Task: estimate the r2SCAN+U result for orthorhombic Ca2FeScO5 [No. 26].
Answer: unit-cell volume 242.8 Å³ and number of formula units Z 2

Task: estimate the mBEEF result for cubic ScNiCuSn [No. 216].
Answer: unit-cell volume (Z = 4) 248.2 Å³